Simulation summary

Task: estimate the DFT-r2SCAN result for Ba2AuN2 (No. 15).
Answer: Ba RMS displacement per axis at 0 K 0.041 angstrom, Au RMS displacement per axis at 0 K 0.047 angstrom and N RMS displacement per axis at 0 K 0.065 angstrom

Task: estimate the DFT-r2SCAN result for Hf3Ge2 (No. 127).
Answer: Hf RMS displacement per axis at 0 K 0.030 angstrom and Ge RMS displacement per axis at 0 K 0.036 angstrom

Q: What does r2SCAN+rVV10 give for HfGeTe (No. 129)?
A: The Hf RMS displacement per axis at 0 K is 0.030 angstrom, the Ge RMS displacement per axis at 0 K is 0.039 angstrom and the Te RMS displacement per axis at 0 K is 0.033 angstrom.

Task: estimate the r2SCAN+U result for trititanium pentaoxide (No. 12).
Answer: Ti RMS displacement per axis at 0 K 0.039 angstrom and O RMS displacement per axis at 0 K 0.054 angstrom

Task: estimate the DFT-r2SCAN result for Ca8N4Se (No. 216).
Answer: Ca RMS displacement per axis at 0 K 0.052 angstrom, N RMS displacement per axis at 0 K 0.064 angstrom and Se RMS displacement per axis at 0 K 0.050 angstrom

Task: estimate the DFT-r2SCAN result for strontium metatantalate (No. 123).
Answer: Sr RMS displacement per axis at 0 K 0.039 angstrom, Ta RMS displacement per axis at 0 K 0.027 angstrom and O RMS displacement per axis at 0 K 0.060 angstrom

Q: What does DFT-r2SCAN give for Zn3BeS4 (No. 215)?
A: The Zn RMS displacement per axis at 0 K is 0.046 angstrom, the Be RMS displacement per axis at 0 K is 0.069 angstrom and the S RMS displacement per axis at 0 K is 0.048 angstrom.

Task: estimate the r2SCAN+U result for BiMg2MnO6 (R3).
Answer: Bi RMS displacement per axis at 0 K 0.029 angstrom, Mg RMS displacement per axis at 0 K 0.049 angstrom, Mn RMS displacement per axis at 0 K 0.035 angstrom and O RMS displacement per axis at 0 K 0.054 angstrom

Q: What does r2SCAN+rVV10 give for BaThBr6 (No. 51)?
A: The Ba RMS displacement per axis at 0 K is 0.043 angstrom, the Th RMS displacement per axis at 0 K is 0.033 angstrom and the Br RMS displacement per axis at 0 K is 0.049 angstrom.

Q: What does DFT-r2SCAN give for Hf3TiN4 (R-3m)?
A: The Hf RMS displacement per axis at 0 K is 0.027 angstrom, the Ti RMS displacement per axis at 0 K is 0.042 angstrom and the N RMS displacement per axis at 0 K is 0.050 angstrom.

Q: What does r2SCAN+rVV10 give for Cs2NiP2S6 (P21/c)?
A: The Cs RMS displacement per axis at 0 K is 0.051 angstrom, the Ni RMS displacement per axis at 0 K is 0.051 angstrom, the P RMS displacement per axis at 0 K is 0.048 angstrom and the S RMS displacement per axis at 0 K is 0.059 angstrom.

Task: estimate the DFT-r2SCAN result for Zn2SnGeP4 (I-4).
Answer: Zn RMS displacement per axis at 0 K 0.046 angstrom, Sn RMS displacement per axis at 0 K 0.037 angstrom, Ge RMS displacement per axis at 0 K 0.040 angstrom and P RMS displacement per axis at 0 K 0.048 angstrom